{"compound": "SrLa(AsO4)2", "space_group": "I-4", "method": "r2SCAN meta-GGA", "magnetic moment [μB/formula unit]": 1.00}
{"compound": "LiCuFe2F8", "space_group": "P-1", "method": "r2SCAN+U", "magnetic moment [μB/formula unit]": 0.00}